DFT results

TaLaN3 (Cm, monoclinic) was studied in DFT-r2SCAN (remark: signs depend on the cell's orientation), where its d11 coefficient for second-harmonic generation equals -34.3 pm/V, its d31 coefficient for second-harmonic generation equals -24.6 pm/V, its d12 coefficient for second-harmonic generation equals -23.9 pm/V, its d13 coefficient for second-harmonic generation equals -23.7 pm/V, its d32 coefficient for second-harmonic generation equals -7.33 pm/V and its d33 coefficient for second-harmonic generation equals -7.06 pm/V.